## Sr$_2$Al$_7$Ge (P4mm)
r²SCAN results
cell volume: 220.0 Å³
number of formula units Z: 1

## LaMo(PO$_4$)$_2$ (P$\bar{3}$m1)
r²SCAN+U results
unit-cell volume: 162.0 Å³
number of atoms in the cell: 12
volume per atom: 13.50 Å³

## Ba$_2$NiPtO$_6$ (P$\bar{3}$)
r²SCAN+U results
volume of the unit cell: 431.7 Å³
number of atoms in the cell: 30

## MgGeSi$_2$N$_4$ (I$\bar{4}$)
SevenNet-0 (machine-learned potential) results
remark: doubtful: it relaxed to a cell whose proportions differ from the given one's by over 8%
cell volume V (Z = 2): 183.3 Å³
volume per atom: 11.46 Å³

## CuCoS$_2$ (I$\bar{4}$2d)
r²SCAN results
unit cell volume: 274.6 Å³
number of formula units Z: 4

## Mg$_6$S$_3$OSe$_2$ (P1)
SevenNet-l3i5 (machine-learned potential) results
cell volume: 262.2 Å³
number of atoms in the cell: 12

## Ti$_7$Fe$_4$Co$_2$ (C2/m)
GGA-PBEsol results
conventional cell volume (26 atoms): 340.4 Å³

## In$_2$Sc$_3$GaN$_6$ (Pm)
r²SCAN results
unit cell volume: 138.9 Å³
number of formula units Z: 1
volume per atom: 11.58 Å³

## Al$_5$PAsSb$_3$ (R3m)
HSE results
conventional cell volume (hexagonal axes): 784.4 Å³
number of atoms in the cell: 30
volume per atom: 26.15 Å³

## NaB$_3$O$_5$ (P2$_1$/c)
MS2 results
unit cell volume: 1193 Å³
number of atoms in the cell: 108

## RbKZn2P2 (P-3m1)
WC results
conventional cell volume: 147.8 Å³
number of formula units Z: 1
volume per atom: 24.63 Å³

## Zr$_4$C$_3$ (C2/m)
r²SCAN results
conventional cell volume (14 atoms): 208.6 Å³